DFT results

Task: estimate the r2SCAN with HSE06 band edges result for a Sn substitutional on In in Li4InAsO6 [No. 5] (Δμ at the growth limit of lowest defect ΔHf).
Answer: midgap formation energy -0.24 eV

Q: What does r2SCAN with HSE06 band edges give for a Ti monovacancy in pseudobrookite magnesium dititanate (Δμ at the growth limit of lowest defect ΔHf) (remark: further charges may be stable)?
A: The defect formation energy at the valence band maximum (q = -4) is 14.83 eV.

Task: estimate the r2SCAN shifted to the HSE06 gap result for Y2Cu2O5 [No. 12].
Answer: refractive index n (λ → ∞) 2.27, high-frequency dielectric constant 5.18, real refractive index (589 nm) 2.44, birefringence Δn at long wavelengths 0.701, birefringence Δn at 589 nm 0.956 and constringence 8.7

Q: What does PBEsol give for KRuF6 (potassium hexafluororuthenate(V)) [No. 148]?
A: The lowest q = 0 optical phonon frequency ν_opt (minus sign if imaginary) is 32.68 cm-1.

Task: estimate the HSE06 result for the (10-11) surface of SrAg2S2 [P-3m1] (ending in Ag over S, from the bulk band edges).
Answer: surface electron affinity χ 3.25 eV

Q: What does r²SCAN give for YAu8 [I4/mmm]?
A: The Y 4d PDOS per atom integrated over occupied states is 2.2, the yttrium 4d band centre (filled states only, Fermi level at zero) is -3.85 eV, the Au 5d PDOS per atom integrated over occupied states is 9.7 and the gold 5d band centre (filled states only, Fermi level at zero) is -4.55 eV.

Task: estimate the r²SCAN result for Ag2Zr(SeO3)2F2 [No. 64].
Answer: electron band mass 1.00 m₀

Task: estimate the HSE06 result for AgHfCl6 [No. 12].
Answer: theoretical bandgap energy 1.43 eV

Q: What does Boltzmann equation in r2SCAN give for Tl2TiO3 [No. 62]?
A: The r2SCAN BTE coherent share of κ_lat at room temperature is 24.42 %, the ratio of largest to smallest principal lattice thermal conductivity at room temperature from the phonon Boltzmann equation at the r²SCAN level is 1.82, the smallest eigenvalue of the κL tensor at room temperature (r2SCAN-BTE) is 0.82 W/m·K, the average phonon linewidth-to-frequency ratio at room temperature from the Boltzmann transport equation with r2SCAN is 6.11 % and the r²SCAN-calculated mean κph at room temperature is 1.04 W/m·K.

Task: estimate the r²SCAN result for Ti4W2C3As3 [No. 15].
Answer: DOS at EF 0.30 per eV per atom

Q: What does r²SCAN give for FePS [No. 14]?
A: The Fe RMS displacement per axis at 298 K is 0.048 Å, the P RMS displacement per axis at 298 K is 0.057 Å and the S RMS displacement per axis at 298 K is 0.054 Å.

Q: What does PBEsol give for Cu6SnWSe4S4 [No. 44]?
A: The ΔEf is -0.35 eV atom⁻¹.

Q: What does r2SCAN+rVV10 give for C15H17Br2FeN2O3 [No. 2]?
A: The mean N Bader volume is 11.2 Å³, the mean H Bader volume is 6.5 Å³, the mean Fe Bader volume is 7.9 Å³, the mean C Bader volume is 9.8 Å³, the mean O Bader volume is 13.7 Å³ and the mean Br Bader volume is 36.7 Å³.

Q: What does r2SCAN+DMFT at 600 K with a fixed double counting, paramagnetic give for Sr5La3Ga2V6O24 [Cm] (double counting: fixed, bands: r2scan, kelvin: 600)?
A: The DMFT-calculated electronic gap of the paramagnet is 0.0 eV, the largest long-lived local moment of the paramagnet along a single axis from dynamical mean-field theory is 0.81 μ_B and the maximum DMFT instantaneous local moment √⟨m_z²⟩ is 1.66 μ_B.

Task: estimate the PET-OMat-S (machine-learned potential) result for Mg3ZnSeS2Te [No. 42].
Answer: mean atomic volume 25.7 Å³ per atom

Task: estimate the r²SCAN result for the (321) face of Ti4WGe3 [No. 140].
Answer: work function 4.19 eV

Task: estimate the r²SCAN result for La6Pd13Cd4 [No. 229].
Answer: minimum Pd–Cd interatomic distance 2.78 Å and minimum La–Pd interatomic distance 2.95 Å

Task: estimate the r²SCAN result for BeAlF5 [No. 15].
Answer: r²SCAN energy gap without spin-orbit interaction 9.21 eV

Task: estimate the r2SCAN+U result for Rb3ZnNi2F9 [No. 164].
Answer: distance to the convex hull 2 meV/atom and density 4.95 g/cm^3

Q: What does r2SCAN+U+rVV10 shifted to the HSE06 gap give for SrVI4 [No. 12]?
A: The photon energy at which the direct absorption coefficient reaches 1 μm⁻¹ is 3.91 eV, the theoretical absorption threshold measured from the band-gap energy is 0.16 eV, the photon energy at which the direct absorption coefficient reaches 10 μm⁻¹ is 4.92 eV, the α_dir(589 nm) is 0.00 per μm and the ideal PCE at 0.5 μm absorber thickness (direct transitions only) is 0.1 %.

Task: estimate the r2SCAN+rVV10 result for a Mg (0001)/FeAl6 (001) junction.
Answer: separation work 1.53 J m⁻², shortest nearest-neighbour distance across the interface 2.62 Å and contact potential difference Φ(Mg) − Φ(FeAl6) -0.602 eV

Task: estimate the r²SCAN result for NdIr2B2 [No. 70].
Answer: Nd 5d partial density of states at the Fermi level per eV per Nd atom 0.85, Ir 5d partial density of states at the Fermi level per eV per Ir atom 0.30 and B 2p partial density of states at the Fermi level per eV per B atom 0.18

Q: What does r²SCAN give for AgSiF5 [C2/c]?
A: The ΔEf is -2.75 eV atom⁻¹.

Q: What does PBEsol+DMFT give for BaMn2NP [No. 63] (at 5 gigapascals) (remark: not the ground state)?
A: The highest long-lived on-site d-electron moment in the paramagnetic (PM) phase is 1.815 μ_B, the largest instantaneous d-shell magnetic moment is 2.623 μ_B and the effective mass enhancement is 4.009.

Q: What does r²SCAN give for LiCa2Ge3 [No. 58]?
A: The G is 36.2 GPa, the Young's modulus is 86.9 GPa, the Poisson coefficient is 0.20, the density is 3.78 g/cm^3, the bulk modulus B is 48.1 GPa and the universal elastic anisotropy index is 0.14.

Q: What does BLYP give for the (010) surface of BaLaAgS3 [P21/m] (6.4 Å film)?
A: The surface electron affinity χ is 2.28 eV.

Q: What does r2SCAN+rVV10 give for C11H9BrO4 [P21]?
A: The mean atomic volume is 9.8 Å³ per atom.

Q: What does r²SCAN give for HfZrTiAl [No. 119]?
A: The (ρλ)_max (worst transport axis) is 32.3 ×10⁻¹⁶ Ω m².

Q: What does r2SCAN+rVV10 with HSE06 band edges give for a RuAs2 (010)/GaAs (110) stack?
A: The band offset VBM(RuAs2) − VBM(GaAs) is -0.768 eV and the band offset CBM(RuAs2) − CBM(GaAs) is -1.08 eV.

Task: estimate the r²SCAN result for AgBSe2 [No. 33].
Answer: stiffness coefficient c44 30.9 GPa, stiffness coefficient c55 23.3 GPa and stiffness coefficient c66 19.6 GPa

Task: estimate the r²SCAN result for alpha-Zr [P63/mmc].
Answer: ΔEf 0.01 eV atom⁻¹

Q: What does r²SCAN give for CsAu(NH3) [C2/c]?
A: The K/G is 2.43, the P-wave velocity VP is 2.05 km s⁻¹, the shear-wave speed cs is 1.06 km s⁻¹, the Debye-averaged speed of sound is 1.18 km s⁻¹, the ΘD is 134 K and the minimum lattice thermal conductivity κ_min is 0.34 W/m·K.